{"compound": "LiAgF6", "space_group": "#163", "method": "r2SCAN+rVV10", "cell volume (16 atoms) [Å³]": 196.2, "volume per atom [Å³]": 12.26}
{"compound": "cobalt triantimonide skutterudite", "method": "r2SCAN+rVV10", "cell volume [Å³]": 733.8, "number of formula units Z": 8}
{"compound": "KAsO2", "space_group": "R-3m", "method": "PBE", "cell volume (hexagonal axes, 12 atoms) [Å³]": 176.9}
{"compound": "Hf3Ge3N8", "space_group": "#146", "method": "PET-OMat-S (machine-learned potential)", "cell volume (hexagonal axes, 42 atoms) [Å³]": 573.2}
{"compound": "Nb2WRh3Al6", "space_group": "#65", "method": "HSE06", "cell volume (24 atoms) [Å³]": 349.0}
{"compound": "ScOs", "space_group": "#221", "method": "r2SCAN", "cell volume [Å³]": 32.92, "number of formula units Z": 1}
{"compound": "CSi4", "space_group": "R-3m", "method": "PET-OMAD-S (machine-learned potential)", "cell volume (hexagonal axes) [Å³]": 472.2, "number of atoms in the cell": 30}
{"compound": "LiH6AsO6", "space_group": "P31c", "method": "PBEsol", "cell volume [Å³]": 201.6, "number of formula units Z": 2}
{"compound": "In2PSb", "space_group": "R3m", "method": "PBE", "cell volume (hexagonal axes) [Å³]": 375.7, "number of formula units Z": 3}
{"compound": "zinc-blende CdS", "space_group": "F-43m", "method": "r2SCAN+rVV10", "cell volume (8 atoms) [Å³]": 200.3}
{"compound": "SnSiO4", "space_group": "F-43m", "method": "SCAN", "cell volume (24 atoms) [Å³]": 531.6}
{"compound": "zirconium oxide (ZrO2)", "space_group": "#29", "method": "r2SCAN", "cell volume [Å³]": 136.7, "number of atoms in the cell": 12}
{"compound": "Ag2CdSnSe4", "space_group": "#42", "method": "PBEsol", "cell volume [Å³]": 869.1, "number of formula units Z": 4}
{"compound": "Hf3Sb2", "space_group": "#166", "method": "MACE-MPA-0 (machine-learned potential)", "cell volume (hexagonal axes, Z = 6) [Å³]": 725.2}
{"compound": "Ga2O3", "space_group": "Pnma", "method": "PET-OMat-S+D3(BJ) (machine-learned potential)", "cell volume (Z = 4) [Å³]": 236.1, "volume per atom [Å³]": 11.81}
{"compound": "Cd2ZnSTe2", "space_group": "#8", "method": "PET-OMAD-S (machine-learned potential)", "cell volume (Z = 2) [Å³]": 343.8}
{"compound": "YAgF4", "space_group": "#123", "method": "HSE06", "cell volume [Å³]": 86.92, "number of atoms in the cell": 6}
{"compound": "BaO2", "space_group": "C2/m", "method": "r2SCAN", "cell volume (6 atoms) [Å³]": 99.57, "volume per atom [Å³]": 16.59}
{"compound": "KB3N3F", "space_group": "P-6", "method": "r2SCAN", "cell volume (Z = 1) [Å³]": 104.5}
{"compound": "Li2TaNbO6", "space_group": "I4mm", "method": "PBEsol", "cell volume [Å³]": 246.8, "number of formula units Z": 2, "volume per atom [Å³]": 12.34}
{"compound": "Hf2Zn3Al", "space_group": "#25", "method": "r2SCAN", "cell volume [Å³]": 100.1, "number of atoms in the cell": 6, "volume per atom [Å³]": 16.69}
{"compound": "SrP3", "space_group": "#12", "method": "N12", "cell volume [Å³]": 344.7, "number of atoms in the cell": 16, "volume per atom [Å³]": 21.54}
{"compound": "CaTlO3", "space_group": "#221", "method": "PBEsol", "cell volume [Å³]": 72.92, "number of atoms in the cell": 5}
{"compound": "potassium hexahydroxoplumbate(IV) (K2Pb(OH)6)", "space_group": "#148", "method": "r2SCAN+rVV10", "cell volume (hexagonal axes) [Å³]": 477.9, "number of atoms in the cell": 45}